DFT results

1. Ga3AlAs3Sb in R3m: DFT-PBEsol unit-cell volume (hexagonal axes) 581.0 Å³, number of formula units Z 3
2. Ni12GeB5 in Immm: DFT-r2SCAN unit-cell volume (36 atoms) 330.5 Å³
3. K3TeF in Pm-3m: DFT-r2SCAN unit-cell volume 145.2 Å³, number of atoms in the cell 5
4. PbSn4Te5 in R-3m: DFT-r2SCAN unit-cell volume (hexagonal axes, 30 atoms) 985.6 Å³, volume per atom 32.85 Å³